crystal; symmetry; method; result
orthorhombic TaTe2; Pnma; r²SCAN+rVV10; "electric field gradient Vzz at Ta -9.69 ×10²¹ V/m²; Ta quadrupolar asymmetry parameter ηQ 0.93; absolute value of the nuclear quadrupole coupling constant of tantalum 742 MHz; highest pure quadrupole resonance frequency of tantalum 144 MHz"
hexagonal Nb4SnB2P; P-6m2; DFT-r2SCAN; "electric field gradient Vzz at Sn -27.8 ×10²¹ V/m²; Sn quadrupolar asymmetry parameter ηQ 0.00; electric field gradient Vzz at B 0.02 ×10²¹ V/m²; electric field gradient Vzz at P -1.58 ×10²¹ V/m²; P quadrupolar asymmetry parameter ηQ 0.00"
rhombohedral YBe3As3; R-3; DFT-r2SCAN; "electric field gradient Vzz at As 2.94 ×10²¹ V/m²; As quadrupolar asymmetry parameter ηQ 0.94; absolute value of the nuclear quadrupole coupling constant of arsenic 22.1 MHz; highest pure quadrupole resonance frequency of arsenic 12.6 MHz"
tetragonal SrCuGe; I41md; DFT-r2SCAN; "electric field gradient Vzz at Sr -1.95 ×10²¹ V/m²; Sr quadrupolar asymmetry parameter ηQ 0.42; absolute value of the nuclear quadrupole coupling constant of strontium 14.4 MHz; highest pure quadrupole resonance frequency of strontium 2.36 MHz; electric field gradient Vzz at Cu 7.14 ×10²¹ V/m²; Cu quadrupolar asymmetry parameter ηQ 0.22"
monoclinic NbSBr3; C2/c; r²SCAN+rVV10; "electric field gradient Vzz at Nb -12.6 ×10²¹ V/m²; Nb quadrupolar asymmetry parameter ηQ 0.11; absolute value of the nuclear quadrupole coupling constant of niobium 97.3 MHz; highest pure quadrupole resonance frequency of niobium 16.2 MHz; electric field gradient Vzz at S 18.2 ×10²¹ V/m²; S quadrupolar asymmetry parameter ηQ 0.08"
monoclinic MnRhTiSe4; Cm; DFT-r2SCAN; "electric field gradient Vzz at Ti -2.59 ×10²¹ V/m²; Ti quadrupolar asymmetry parameter ηQ 0.00; absolute value of the nuclear quadrupole coupling constant of titanium 15.5 MHz; highest pure quadrupole resonance frequency of titanium 3.31 MHz"
triclinic ZrPd4Au7; P-1; DFT-r2SCAN; "electric field gradient Vzz at Zr 3.33 ×10²¹ V/m²; Zr quadrupolar asymmetry parameter ηQ 0.35; absolute value of the nuclear quadrupole coupling constant of zirconium 14.2 MHz; highest pure quadrupole resonance frequency of zirconium 4.15 MHz"
rhombohedral Hf2CuAl3; R-3m; DFT-r2SCAN; "electric field gradient Vzz at Hf -4.40 ×10²¹ V/m²; Hf quadrupolar asymmetry parameter ηQ 0.00; absolute value of the nuclear quadrupole coupling constant of hafnium 358 MHz; highest pure quadrupole resonance frequency of hafnium 76.8 MHz; electric field gradient Vzz at Cu 2.14 ×10²¹ V/m²; Cu quadrupolar asymmetry parameter ηQ 0.00"
monoclinic Ba12Au5O2; C2/m; DFT-r2SCAN; "electric field gradient Vzz at O -0.94 ×10²¹ V/m²; O quadrupolar asymmetry parameter ηQ 0.45; absolute value of the nuclear quadrupole coupling constant of oxygen 0.581 MHz; highest pure quadrupole resonance frequency of oxygen 0.168 MHz"
rhombohedral Rb3CeBi3S8; R-3m; r²SCAN+rVV10; "electric field gradient Vzz at Rb -5.43 ×10²¹ V/m²; Rb quadrupolar asymmetry parameter ηQ 0.39; absolute value of the nuclear quadrupole coupling constant of rubidium 17.5 MHz; highest pure quadrupole resonance frequency of rubidium 8.98 MHz; electric field gradient Vzz at Ce 6.57 ×10²¹ V/m²; Ce quadrupolar asymmetry parameter ηQ 0.00"
monoclinic RbLaPtO3; C2/m; DFT-r2SCAN; "electric field gradient Vzz at Rb -3.81 ×10²¹ V/m²; Rb quadrupolar asymmetry parameter ηQ 0.04; absolute value of the nuclear quadrupole coupling constant of rubidium 12.3 MHz; highest pure quadrupole resonance frequency of rubidium 6.15 MHz; electric field gradient Vzz at La -6.76 ×10²¹ V/m²; La quadrupolar asymmetry parameter ηQ 0.75"
orthorhombic Ba4ZnIr2O10; Cmc21; DFT-r2SCAN; "electric field gradient Vzz at Zn -5.67 ×10²¹ V/m²; Zn quadrupolar asymmetry parameter ηQ 0.20; absolute value of the nuclear quadrupole coupling constant of zinc 16.7 MHz; highest pure quadrupole resonance frequency of zinc 4.98 MHz"
Ta5Nb; Cmmm; DFT-r2SCAN; "electric field gradient Vzz at Nb -0.40 ×10²¹ V/m²; Nb quadrupolar asymmetry parameter ηQ 0.18; absolute value of the nuclear quadrupole coupling constant of niobium 3.07 MHz; highest pure quadrupole resonance frequency of niobium 0.511 MHz"
tetragonal Rh2ZnAl; P4/mmm; DFT-r2SCAN; "electric field gradient Vzz at Al -0.09 ×10²¹ V/m²; Al quadrupolar asymmetry parameter ηQ 0.00; absolute value of the nuclear quadrupole coupling constant of aluminum 0.306 MHz; highest pure quadrupole resonance frequency of aluminum 0.092 MHz"
TiIrSn; Pnma; DFT-r2SCAN; "electric field gradient Vzz at Ti 1.71 ×10²¹ V/m²; Ti quadrupolar asymmetry parameter ηQ 0.54; absolute value of the nuclear quadrupole coupling constant of titanium 10.2 MHz; highest pure quadrupole resonance frequency of titanium 2.13 MHz; electric field gradient Vzz at Sn 6.17 ×10²¹ V/m²; Sn quadrupolar asymmetry parameter ηQ 0.50"
MnCo5Al4; P4/mmm; DFT-r2SCAN; "electric field gradient Vzz at Mn 0.75 ×10²¹ V/m²; Mn quadrupolar asymmetry parameter ηQ 0.00; absolute value of the nuclear quadrupole coupling constant of manganese 5.97 MHz; highest pure quadrupole resonance frequency of manganese 1.79 MHz"